Computed values

Compound  Symmetry  Case  Theory  Remark  Result
hexagonal N3SZr4  No. 194  -  r2SCAN meta-GGA  -  field gradient Vzz (S) 4.42 ×10²¹ V/m²; field gradient's asymmetry (S) 0.00; quadrupole coupling size (S) 7.41 MHz; highest NQR line (S) 3.71 MHz
rhombohedral In2O6SnSr  No. 148  biaxial ε∥ = +1%, (0001) plane  HSE06 hybrid DFT  -  computed band gap 3.83 eV
zinc-blende Si0.5Ge0.5  -  B_Ge-C_Si associate, ordered alloy phase  HSE06 hybrid DFT  B_Ge–C_Si(-1) can rearrange into a lower defect; shallow levels aren't counted  only stable charge -1 e
rhombohedral Br6GaIn2Y  No. 146  -  r2SCAN+rVV10  -  nearest neighbours (Y–Br) 2.78 Å; nearest neighbours (Ga–Br) 3.01 Å; nearest neighbours (In–Br) 3.28 Å
monoclinic CaN10Si7  No. 7  holes  HSE06+SOC  -  Seebeck coefficient at 900 K (doping 1e+18 per cm³) 801 μV/K; Seebeck coefficient at 900 K (doping 1e+19 per cm³) 603 μV/K; Seebeck coefficient at 900 K (doping 1e+20 per cm³) 404 μV/K; Seebeck coefficient at 900 K (doping 1e+21 per cm³) 210 μV/K
monoclinic Ag3AlF6  No. 12  -  r2SCAN meta-GGA  -  bulk modulus 71 GPa
hexagonal iron monostannide (10-10) on top of rhombohedral strontium cyanamide (11-20)  -  -  r2SCAN+rVV10  this method failed a lab check: work of separation  work of separation 0.730 J/m²
triclinic BCe3O3S3  No. 2  -  r2SCAN meta-GGA  -  electrons per atom (filled shells, Ce 5d) 1.3; band centre from the valence band top (filled shells, Ce 5d) -4.08 eV; electrons per atom (filled shells, Ce 4f) 1.2; band centre from the valence band top (filled shells, Ce 4f) -0.46 eV; electrons per atom (filled shells, B 2p) 1.0; band centre from the valence band top (filled shells, B 2p) -7.32 eV
tetragonal Al2GeN4Zn  No. 121  H_i, in the growth regime where the defect forms most readily  r2SCAN with HSE06 band edges  -  formation energy with Fermi level at valence band top (charge +1) -0.48 eV; formation energy with Fermi level at valence band top (charge 0) 3.53 eV; formation energy with Fermi level at valence band top (charge -1) 5.79 eV
tetragonal LaPd2Sc2  No. 139  -  r2SCAN meta-GGA  -  resistivity times mean free path along worst axis 14.8 ×10⁻¹⁶ Ω m²
Ca12V7ReO32  P1  -  r2SCAN meta-GGA  -  volume 12.8 Å³ per atom
monoclinic Mg3O12Si4  No. 9  -  HSE06 hybrid DFT  -  computed band gap 5.52 eV